First-principles data

We ran r²SCAN on ZrMnSb (Pnma) and found that its heat of formation is -0.53 eV atom⁻¹.

Experimentally, CaF2 (Fm-3m) has a formation enthalpy of -1220 kJ/mol (298 K). We ran r²SCAN+rVV10 on CaF$_{2}$ (Fm$\bar{3}$m) and found that its heat of formation is -4.30 eV atom⁻¹.

We ran r²SCAN+rVV10 on Pd$_{2}$Br$_{5}$Cl (Amm2) and found that its heat of formation is -0.34 eV atom⁻¹.

When Co$_{3}$Ni$_{20}$B$_{6}$ (Fm$\bar{3}$m) is calculated with r²SCAN, the heat of formation is -0.17 eV atom⁻¹.

We ran GGA-PBEsol on ScZr3Cu4 (I4/mmm) (I4/mmm order with 50% unlike pairs) and found that its heat of formation is -0.14 eV atom⁻¹.

When ScGaSe2O6F2 (Pm) is calculated with optB88-vdW (remark: doubtful: it includes the strain energy of another functional's geometry), the heat of formation is -1.98 eV atom⁻¹.

We ran GGA-PBEsol on HfSiC$_{2}$ (Pmc2$_{1}$) and found that its heat of formation is -0.16 eV atom⁻¹.

When AgIn$_{2}$AlF$_{6}$ (Fm$\bar{3}$m) is calculated with r²SCAN, the heat of formation is -2.49 eV atom⁻¹.

When U$_{3}$TiGe$_{5}$ (P6$_{3}$/mcm) is calculated with r²SCAN, the heat of formation is -0.54 eV atom⁻¹.

We ran r²SCAN+rVV10 on YbBr2 (Pbca) and found that its heat of formation is -2.17 eV atom⁻¹.

Measurements on PtHg2 (P4/mmm) find a formation enthalpy of -5.5 kcal/mol. We ran HSEsol on PtHg2 (P4/mmm) and found that its heat of formation is -0.21 eV atom⁻¹.

We ran r²SCAN on Ba$_{3}$Bi$_{2}$ThO$_{9}$ (P$\bar{3}$m1) and found that its heat of formation is -2.50 eV atom⁻¹.

When Sc$_{3}$Os$_{4}$Sn (Im$\bar{3}$m) is calculated with SCAN, the heat of formation is -0.31 eV atom⁻¹.

We ran r²SCAN+rVV10 on Ba(OH)Cl·4H$_{2}$O (P$\bar{1}$) and found that its heat of formation is -1.41 eV atom⁻¹.

We ran r²SCAN on YScWN4 (Pnma) and found that its heat of formation is -1.50 eV atom⁻¹.

When CaPd3O4 (Pm-3n) is calculated with r²SCAN, the heat of formation is -1.35 eV atom⁻¹.